When a V_O center in ZrSi₂O₆ (space group C2/c, monoclinic) (8f site at (0.14, 0.5, 0.96)) is calculated with DFT-HSE06 (remark: further charges may be stable), the (2+/0) CTL above the VBM is 3.90 eV, the (2+/0) CTL below the CBM is 2.88 eV, the (0/-) CTL above the VBM is 6.33 eV and the (0/-) CTL below the CBM is 0.46 eV. We ran r2SCAN+rVV10 on La₃NiCl₃ (space group Pm3̄m, cubic) and found that its cell volume per atom is 28.5 Å³ per atom. When AuBe5-type UNi₅ is calculated with DFT-r2SCAN, the real part of the relative permittivity at 633 nm is 0.05 and the imaginary part of the relative permittivity at 633 nm is 32. We ran DFT-r2SCAN on AgPSe (space group Pnma, orthorhombic) and found that its N_4d(E_F) of Ag in states/(eV·Ag atom) is 0.021, its N_3p(E_F) of P in states/(eV·P atom) is 0.16 and its N_4p(E_F) of Se in states/(eV·Se atom) is 0.14. When Ti₂W₅ (space group R3̄m, rhombohedral) is calculated with DFT-r2SCAN, the cell volume per atom is 15.8 Å³ per atom. We ran DFT-r2SCAN on Pd2SnSi (space group Pmc21) and found that its closest Pd–Si contact distance is 2.37 Å and its closest Pd–Sn contact distance is 2.64 Å. When Tl₂HgPdF₆ (space group Fm3̄m, cubic) is calculated with DFT-r2SCAN, the magnitude of the Pd spin magnetic moment with spin-orbit coupling is 1.29 μB. When a Cd_Ga-O_N pair in wurtzite GaN (space group P6₃mc, hexagonal) is calculated with DFT-HSE06, the association energy for Fermi level at the valence band maximum (> 0 is attractive) is 0.49 eV, the association energy for Fermi level in the middle of the gap (> 0 is attractive) is 0.96 eV, the association energy for Fermi level at the conduction band minimum (> 0 is attractive) is 0.96 eV and the association energy for neutral defects (> 0 is attractive) is 3.69 eV. When NSe₂Cl₃ (space group P2₁/c, monoclinic) is calculated with r2SCAN+rVV10, the formation enthalpy is -0.07 eV/atom. We ran DFT-r2SCAN on MgAg₄Zn₄ (space group I4/mmm, tetragonal) and found that its plasma energy ħω_p along a is 8.2 eV and its ħω_p,c is 9.0 eV. When MgCr2Se4 (space group Fd-3m) is calculated with DFT-r2SCAN, the mean local plus induced spin moment per Cr atom is 3 μB. When a V_Be-V_Be pair in α-BeO is calculated with DFT-r2SCAN (remark: v_Be–v_Be(-3) may not be converged; v_Be–v_Be can rearrange into a lower defect), the association energy for (V_Be–V_Be)[3-] from V_Be[2-] + V_Be[-] (> 0 is attractive) is -0.67 eV. When Pt3TeSSe4 (space group P3m1) (+2% biaxial strain in the (0001) plane) is calculated with HSE06+D3(BJ), the cell volume per atom is 19.4 Å³ per atom. When Fr₂TeBr₄Cl₂ (space group I4/mmm, tetragonal) is calculated with r2SCAN+rVV10, the V_zz(Fr) is -1.85 ×10²¹ V/m², the asymmetry parameter of the electric field gradient at Fr is 0.00, the V_zz(Te) is 9.69 ×10²¹ V/m², the asymmetry parameter of the electric field gradient at Te is 0.00, the V_zz(Br) is 36.8 ×10²¹ V/m² and the asymmetry parameter of the electric field gradient at Br is 0.03. We ran r2SCAN+rVV10 with HSE06 band edges on cubic CaO(100) with an orthorhombic ScSi(001) overlayer, lattice match 2 (remark: this method failed a lab check: a barrier's change between two metals on one substrate) and found that its Schottky barrier height for electrons is 1.63 eV and its Schottky barrier height for holes is 3.68 eV. We ran DFT-r2SCAN on ScNi2RuC (space group P4/mmm) and found that its intraband plasma frequency is 3.69 eV, its rms band velocity at the Fermi level is 3.74 ×10⁵ m/s, its figure of merit ρ_0λ is 14.0 ×10⁻¹⁶ Ω m², its plasma frequency along the direction where it is lowest is 3.04 eV, its maximum Drude plasma frequency is 4.73 eV and its ρλ along the most favorable axis is 8.43 ×10⁻¹⁶ Ω m². We ran DFT-r2SCAN on La(CN₂)Cl (space group P2₁/m, monoclinic) and found that its average Bader volume per La atom is 19.1 Å3, its average Bader volume per C atom is 5.7 Å3, its average Bader volume per N atom is 15.1 Å3 and its average Bader volume per Cl atom is 25.3 Å3. When F-43m InP(100) on Pnma LaAsTe(101) is calculated with r2SCAN+rVV10 with HSE06 band edges, the valence band offset E_v(InP) − E_v(LaAsTe) is -0.469 eV and the conduction band offset E_c(InP) − E_c(LaAsTe) is 0.458 eV. We ran r2SCAN + SOC on holes in Ca₂RuH₆ (space group Fm3̄m, cubic) (remark: The holes are so heavy that they may hop rather than move in bands, which the calculation assumes) and found that its Seebeck coefficient (1e+18 cm⁻³ doping, 300 K) is 847 uV/K, its Seebeck coefficient (1e+19 cm⁻³ doping, 300 K) is 649 uV/K, its Seebeck coefficient (1e+20 cm⁻³ doping, 300 K) is 450 uV/K and its Seebeck coefficient (1e+21 cm⁻³ doping, 300 K) is 250 uV/K. When migration of the Sn interstitial in AlAs (space group F4̄3m, cubic) (zinc-blende, neutral charge state) is calculated with DFT-r2SCAN, the 3D migration barrier is 0.82 eV. We ran DFT-r2SCAN on LaPdIn₄Ga₂ (space group P4/mmm, tetragonal) and found that its nearest-neighbour spacing d(Ga–Ga) is 2.39 Å, its closest Pd–In contact distance is 2.76 Å and its closest La–Ga contact distance is 3.46 Å. When Li₄AgAu₃Se₄ (space group C2/m, monoclinic) is calculated with DFT-HSE06 (remark: doubtful: it relaxed to a cell whose proportions differ from the given one's by over 8%), the formation enthalpy is -0.75 eV/atom. When a neutral Pt vacancy (4-fold site) in LaPt6Ge3Si (space group P-6m2) (33-atom cell, from the pure elements) is calculated with PET-MAD-S 1.6 (machine-learned potential), the defect formation energy is 1.07 eV. We ran DFT-r2SCAN on HfTiRh (space group I4mm, tetragonal) and found that its cell volume per atom is 16.9 Å³ per atom.